crystal  space group  method  bulk modulus K [GPa]
Nb6RhPt5  Immm, no. 71  r2SCAN  247
Th8MgC5  C2/m, no. 12  r2SCAN  73
YAsS  Pnma, no. 62  PET-OMAD-S (machine-learned potential)  85
K2CuSb  Cmcm, no. 63  r2SCAN+rVV10  21
HfZrN2  P4/mmm, no. 123  r2SCAN  273
Pr5Sn3  P63/mcm, no. 193  r2SCAN  53
FeHfTe2  P3m1, no. 156  r2SCAN  27
MnPd2Cu  Fm-3m, no. 225  r2SCAN  155
HfPdPtCu  I-4m2, no. 119  r2SCAN  198
La2Mg3Ag  Pmm2, no. 25  r2SCAN  38
MnRh5Ga4  P4/mmm, no. 123  r2SCAN  203
TaVB4  Pmma, no. 51  r2SCAN  303